Simulation summary

barite-type potassium chlorate(VII), holes
functional: r2SCAN + spin-orbit coupling
remark: The holes are so heavy that they may hop rather than move in bands, which the calculation assumes
Seebeck coefficient at 300 K and a carrier concentration of 1e+18 cm⁻³: 801 μV/K
Seebeck coefficient at 300 K and a carrier concentration of 1e+19 cm⁻³: 603 μV/K
Seebeck coefficient at 300 K and a carrier concentration of 1e+20 cm⁻³: 405 μV/K
Seebeck coefficient at 300 K and a carrier concentration of 1e+21 cm⁻³: 213 μV/K